EAM (force field) predicts that orthorhombic TiWAl4 in Amm2, orthorhombic has a conventional cell volume (Z = 2) of 204.6 Å³ and a volume per atom of 17.05 Å³.
r²SCAN gives orthorhombic Mg2Pt5Ge in Pbam, orthorhombic a unit cell volume of 240.3 Å³, a number of atoms in the cell of 16 and a volume per atom of 15.02 Å³.
r2SCAN0 predicts that rhombohedral KAl3(SO4)2(OH)6 in R-3m, rhombohedral has a unit-cell volume (hexagonal axes, 78 atoms) of 719.9 Å³.
MACE-MPA-0 (machine-learned potential) gives Ga4AlSb3As2 in Imm2 a conventional cell volume (20 atoms) of 543.9 Å³.
r²SCAN predicts that cubic Sc3MgN in Pm-3m, cubic has a volume of the unit cell of 91.90 Å³ and a number of formula units Z of 1.
r²SCAN gives trigonal GaMo3N5 in P31m, trigonal a unit cell volume (Z = 6) of 584.3 Å³.
r2SCAN+rVV10 predicts that monoclinic Ca4GeI5 in C2/m, monoclinic has a unit cell volume (20 atoms) of 723.8 Å³.
PBE+U gives SrNi2O4 in Pnma a cell volume of 310.8 Å³ and a number of atoms in the cell of 28.